Computed values

Crystal & Symmetry & Functional & Result \\
\hline
scandium zirconium phosphide ScZr2P3 & Pnma & r2SCAN & formation energy relative to the convex hull 17 meV atom⁻¹; cohesive energy of the solid 5.85 eV per atom; Fermi-level density of states 0.37 per eV per atom; bare Sommerfeld coefficient 5.16 mJ/(mol K²); mass per unit volume 4.78 g/cm³ \\
Y5Au4Ga intermetallic & P4/mmm & r2SCAN & formation energy relative to the convex hull 55 meV atom⁻¹; cohesive energy of the solid 4.58 eV per atom; Fermi-level density of states 0.54 per eV per atom; bare Sommerfeld coefficient 12.7 mJ/(mol K²); mass per unit volume 9.40 g/cm³; E_form (SOC) -0.884 eV per atom \\
Gd5In3 & I4/mcm & r2SCAN & formation energy relative to the convex hull 9 meV atom⁻¹; cohesive energy of the solid 3.92 eV per atom; Fermi-level density of states 0.79 per eV per atom; bare Sommerfeld coefficient 14.96 mJ/(mol K²); mass per unit volume 8.04 g/cm³ \\
ScMgNi intermetallic & Cmcm & r2SCAN & formation energy relative to the convex hull 5 meV atom⁻¹; cohesive energy of the solid 3.78 eV per atom; Fermi-level density of states 0.63 per eV per atom; bare Sommerfeld coefficient 4.44 mJ/(mol K²); mass per unit volume 3.81 g/cm³ \\
CeNiGa6 intermetallic & P4/mmm & r2SCAN & formation energy relative to the convex hull 0.0 meV atom⁻¹; cohesive energy of the solid 3.70 eV per atom; Fermi-level density of states 0.38 per eV per atom; bare Sommerfeld coefficient 7.28 mJ/(mol K²); mass per unit volume 7.24 g/cm³ \\
NiAs-type IrSn & - & r2SCAN & formation energy relative to the convex hull 0.0 meV atom⁻¹; cohesive energy of the solid 5.45 eV per atom; Fermi-level density of states 0.37 per eV per atom; bare Sommerfeld coefficient 1.74 mJ/(mol K²); mass per unit volume 13.3 g/cm³; E_form (SOC) -0.228 eV per atom \\
copper zinc chromium oxide Cu3ZnCr4O12 & Im-3 & r2SCAN+U & formation energy relative to the convex hull 89 meV atom⁻¹; Fermi-level density of states 0.50 per eV per atom; bare Sommerfeld coefficient 23.6 mJ/(mol K²); mass per unit volume 5.83 g/cm³ \\
La3Ru2Pd2Ge4 & Immm & r2SCAN & formation energy relative to the convex hull 0.0 meV atom⁻¹; cohesive energy of the solid 5.27 eV per atom; Fermi-level density of states 0.55 per eV per atom; bare Sommerfeld coefficient 14.2 mJ/(mol K²); mass per unit volume 8.05 g/cm³ \\
rubidium magnesium neptunium sulfide Rb3MgNp3S8 & C2/m & r2SCAN+rVV10 & formation energy relative to the convex hull 28 meV atom⁻¹; cohesive energy of the solid 4.70 eV per atom; Fermi-level density of states 0.22 per eV per atom; bare Sommerfeld coefficient 7.7 mJ/(mol K²); mass per unit volume 4.84 g/cm³; E_form (SOC) -1.766 eV per atom \\
rock-salt NdSe & - & r2SCAN+rVV10 & formation energy relative to the convex hull 0.0 meV atom⁻¹; Fermi-level density of states 0.48 per eV per atom; bare Sommerfeld coefficient 2.28 mJ/(mol K²); mass per unit volume 7.06 g/cm³ \\
VZnSn4 intermetallic & P4/mcc & r2SCAN & formation energy relative to the convex hull 149 meV atom⁻¹; cohesive energy of the solid 3.10 eV per atom; Fermi-level density of states 0.52 per eV per atom; bare Sommerfeld coefficient 7.32 mJ/(mol K²); mass per unit volume 7.50 g/cm³; E_form (SOC) 0.100 eV per atom \\
SrRh6Ge4 & P-6m2 & r2SCAN & formation energy relative to the convex hull 0.0 meV atom⁻¹; cohesive energy of the solid 5.22 eV per atom; Fermi-level density of states 0.38 per eV per atom; bare Sommerfeld coefficient 9.8 mJ/(mol K²); mass per unit volume 9.56 g/cm³ \\
full-Heusler Rh2MnSb & Fm-3m & r2SCAN & formation energy relative to the convex hull 61 meV atom⁻¹; cohesive energy of the solid 4.63 eV per atom; Fermi-level density of states 0.61 per eV per atom; bare Sommerfeld coefficient 5.72 mJ/(mol K²); mass per unit volume 10.25 g/cm³; E_form (SOC) -0.460 eV per atom \\
yttrium platinum phosphide YPtP & P-6m2 & r2SCAN & formation energy relative to the convex hull 0.0 meV atom⁻¹; cohesive energy of the solid 5.91 eV per atom; Fermi-level density of states 0.36 per eV per atom; bare Sommerfeld coefficient 2.52 mJ/(mol K²); mass per unit volume 9.16 g/cm³; E_form (SOC) -1.507 eV per atom \\
PuIrIn5 intermetallic & P4/mmm & r2SCAN & formation energy relative to the convex hull 0.0 meV atom⁻¹; cohesive energy of the solid 3.65 eV per atom; Fermi-level density of states 0.52 per eV per atom; bare Sommerfeld coefficient 8.54 mJ/(mol K²); mass per unit volume 10.33 g/cm³; E_form (SOC) -0.437 eV per atom \\
La3Ag9Au2 intermetallic & Immm & r2SCAN & formation energy relative to the convex hull 54 meV atom⁻¹; cohesive energy of the solid 3.48 eV per atom; Fermi-level density of states 0.50 per eV per atom; bare Sommerfeld coefficient 16.7 mJ/(mol K²); mass per unit volume 9.58 g/cm³; E_form (SOC) -0.306 eV per atom \\
Lu2Co2Al intermetallic & Immm & r2SCAN & formation energy relative to the convex hull 0.0 meV atom⁻¹; cohesive energy of the solid 4.68 eV per atom; Fermi-level density of states 0.74 per eV per atom; bare Sommerfeld coefficient 8.70 mJ/(mol K²); mass per unit volume 9.41 g/cm³ \\
Ba2Pt3CuSn4 intermetallic & P-4m2 & r2SCAN & formation energy relative to the convex hull 19 meV atom⁻¹; cohesive energy of the solid 4.55 eV per atom; Fermi-level density of states 0.47 per eV per atom; bare Sommerfeld coefficient 11.1 mJ/(mol K²); mass per unit volume 9.63 g/cm³; E_form (SOC) -0.723 eV per atom \\
Ru2AlSn intermetallic & P4/mmm & r2SCAN & formation energy relative to the convex hull 28 meV atom⁻¹; cohesive energy of the solid 5.25 eV per atom; Fermi-level density of states 0.34 per eV per atom; bare Sommerfeld coefficient 3.24 mJ/(mol K²); mass per unit volume 9.77 g/cm³; E_form (SOC) -0.387 eV per atom \\
cobalt manganese sulfide CoMn5S8 & F-43m & r2SCAN & formation energy relative to the convex hull 23 meV atom⁻¹; cohesive energy of the solid 4.06 eV per atom; Fermi-level density of states 0.39 per eV per atom; bare Sommerfeld coefficient 12.9 mJ/(mol K²); mass per unit volume 3.89 g/cm³ \\
manganese chromium sulfide MnCrS4 & C2/m & r2SCAN+rVV10 & formation energy relative to the convex hull 58 meV atom⁻¹; cohesive energy of the solid 4.04 eV per atom; Fermi-level density of states 0.36 per eV per atom; bare Sommerfeld coefficient 5.10 mJ/(mol K²); mass per unit volume 3.72 g/cm³ \\
CaLa7Y4 intermetallic & P-1 & r2SCAN & formation energy relative to the convex hull 22 meV atom⁻¹; cohesive energy of the solid 3.82 eV per atom; Fermi-level density of states 1.05 per eV per atom; bare Sommerfeld coefficient 29.9 mJ/(mol K²); mass per unit volume 5.08 g/cm³ \\
CaLaNi4Sn2 intermetallic & P-6m2 & r2SCAN & formation energy relative to the convex hull 62 meV atom⁻¹; cohesive energy of the solid 4.29 eV per atom; Fermi-level density of states 0.62 per eV per atom; bare Sommerfeld coefficient 11.68 mJ/(mol K²); mass per unit volume 6.80 g/cm³; E_form (SOC) -0.397 eV per atom \\
GdYPt4Sn2 intermetallic & P-6m2 & r2SCAN & formation energy relative to the convex hull 1 meV atom⁻¹; cohesive energy of the solid 5.73 eV per atom; Fermi-level density of states 0.43 per eV per atom; bare Sommerfeld coefficient 8.16 mJ/(mol K²); mass per unit volume 12.91 g/cm³; E_form (SOC) -1.025 eV per atom \\